DFT results

According to r2SCAN+D3(BJ), Cu2CdCl4 [P-42m] (remark: doubtful) has a static dielectric constant of 7.8.
At the GGA-PBEsol level, Cd4MgS4Se [R3m, no. 160] (+0.8% isotropic strain within the (11-20) plane) (remark: doubtful) shows a static dielectric constant of 9.5.